According to r2SCAN meta-GGA, Co4Si3 (#148) has a cell volume (hexagonal axes, Z = 6) of 440.6 Å³ and a volume per atom of 10.49 Å³.
According to DFT (PBE), PtGe2 (Pa-3) has a cell volume (12 atoms) of 229.7 Å³ and a volume per atom of 19.14 Å³.
At the r2SCAN meta-GGA level, Ga2Pd2ScY (#164) shows a cell volume (6 atoms) of 111.8 Å³.
At the r2SCAN meta-GGA level, U4P3Se (#47) shows a cell volume (8 atoms) of 188.5 Å³ and a volume per atom of 23.56 Å³.
According to r²SCAN+D3(BJ)-ATM, GaIn3AsSb3 (#6) has a cell volume of 252.2 Å³, a number of formula units Z of 1 and a volume per atom of 31.52 Å³.
According to OFR2, Sn2Pb3S3Se2 (#160) has a cell volume (hexagonal axes) of 781.9 Å³ and a number of formula units Z of 3.
At the r2SCAN meta-GGA level, Au3Ir2 (#129) shows a cell volume of 1291 Å³ and a number of formula units Z of 16.
According to rSCAN, half-Heusler FeTiSb (remark: doubtful) has a cell volume (Z = 4) of 214.6 Å³.
At the HSE06 hybrid DFT level, strontium monosilicide (#166) shows a cell volume (hexagonal axes) of 364.8 Å³ and a number of atoms in the cell of 12.
At the HSE06 hybrid DFT level, chalcopyrite AgGaS2 (I-42d) shows a cell volume of 347.3 Å³, a number of atoms in the cell of 16 and a volume per atom of 21.71 Å³.
At the r2SCAN meta-GGA level, Cr5S4 (#87) shows a cell volume of 296.1 Å³, a number of formula units Z of 2 and a volume per atom of 16.45 Å³.
According to rev-vdW-DF2, Mn2SrAs2 (#164) has a cell volume of 109.5 Å³, a number of atoms in the cell of 5 and a volume per atom of 21.89 Å³.
At the r2SCAN meta-GGA level, SnBa2Te3 (#15) shows a cell volume of 986.5 Å³ and a number of formula units Z of 4.
At the TM level, RhNaSe2 (#166) shows a cell volume (hexagonal axes, Z = 3) of 239.6 Å³ and a volume per atom of 19.97 Å³.
According to r2SCAN meta-GGA, MoCoBa2O6 (#225) has a cell volume (Z = 4) of 527.2 Å³.
At the r2SCAN meta-GGA level, Pt4DyP3 (#123) shows a cell volume of 132.0 Å³, a number of formula units Z of 1 and a volume per atom of 16.50 Å³.